Computed values

Q: What does MACE-MPA-0 (machine-learned potential) give for Ge incorporated on the As sublattice (site 1 of 3) in Nb$_6$As$_5$P (C2, No. 5) (substitution level 1/15)?
A: The energy of substitution is 0.64 eV.

Task: estimate the r2SCAN result for ThU3Al8 (R3m).
Answer: max. atomic moment 2.64 μ_B, volume magnetization μ$_{0M}$ 0.18 T and modulus of the electron spin polarization P(E$_F$) 2 %

Q: What does r²SCAN+rVV10 give for LiTlS2 (I-42d)?
A: The ρ is 4.91 g/cm3, the E$_{compound}$ − E$_{competing}$ phases is -18 meV/atom and the E$_{coh}$ is 3.28 eV/atom.

Task: estimate the HSE06 result for Ba$_2$PbZrO$_6$ (Fm-3m, No. 225).
Answer: theoretical electronic band gap 3.82 eV

Task: estimate the optB86b-vdW result for TaWMoP$_3$ (P3m1, No. 156).
Answer: density of states within about 0.2 eV of the Fermi energy 0.464 states/eV per atom

Q: What does PBEsol give for a (11-20)-oriented surface of ordered AlAs$_{0.5}$Sb$_{0.5}$ (R3m, No. 160) (film thickness 8.4 Å)?
A: The surface EA is 4.29 eV.

Q: What does PBEsol give for PtBe (P4/mmm, No. 123)?
A: The square-wire resistivity ρ (w = 8 nm, T = 300 K) is 15.5 μΩ cm.

Task: estimate the PBE+D3(BJ) result for a sheet of 3R-TaS2 (R3m) (4 layers).
Answer: cleavage energy 0.58 J m⁻²